compound & space group & theory & result \\
\hline
zinc-blende cadmium(II) sulfide & F$\bar{4}$3m & revPBE+D3 & unit-cell volume 198.7 Å³; number of formula units Z 4 \\
ZrTi3Ru2 & P4/mmm & r2SCAN meta-GGA & conventional cell volume 96.96 Å³; number of formula units Z 1; volume per atom 16.16 Å³ \\
monoclinic PbAlF$_{5}$ & P2/c & r2SCAN meta-GGA & volume of the unit cell 176.3 Å³; number of atoms in the cell 14 \\
MgZnSe2 & R3m & DFT (PBEsol) & unit cell volume (hexagonal axes) 290.0 Å³; number of atoms in the cell 12 \\
trigonal Ga$_{3}$AlN$_{2}$P$_{2}$ & P3m1 & optB88-vdW & unit cell volume 127.5 Å³; number of formula units Z 1 \\
CsRb2Ag3Sb2 & R3m & r2SCAN+rVV10 & unit cell volume (hexagonal axes) 821.5 Å³; number of formula units Z 3; volume per atom 34.23 Å³ \\
rhombohedral NaInS$_{2}$ & R$\bar{3}$m & DFT (PBEsol) & cell volume V (hexagonal axes, Z = 3) 248.8 Å³ \\
monoclinic tetraboron carbide & Cm & revTPSS & unit cell volume 215.4 Å³; number of formula units Z 6 \\
monoclinic As$_{2}$PN$_{5}$ & Cm & DFT (PBEsol) & unit-cell volume 169.5 Å³; number of atoms in the cell 16; volume per atom 10.60 Å³ \\
triclinic Ga$_{3}$Al$_{5}$As$_{8}$ & P1 & PET-MAD-S 1.6 (machine-learned potential) & cell volume V 366.1 Å³; number of formula units Z 1 \\
cubic Sr$_{2}$CaMoO$_{6}$ & Fm$\bar{3}$m & PET-OMat-S (machine-learned potential) & volume of the unit cell (Z = 4) 576.6 Å³ \\
tetragonal HfSc$_{7}$As$_{4}$ & I$\bar{4}$2m & MS-B86bl & conventional cell volume 483.6 Å³; number of atoms in the cell 24 \\